Calculated properties

Bi2PtFeZr2 (space group I-42d, tetragonal); r2SCAN shifted to the HSE06 gap; theoretical absorption onset energy minus bandgap 0.28 eV; optical absorption edge at 10 μm⁻¹ (direct transitions only) 1.95 eV; direct optical absorption coefficient α at λ = 589 nm 45 per μm; limiting efficiency of a 0.5-micrometre-thick solar cell based on the direct absorption spectrum 25.4 %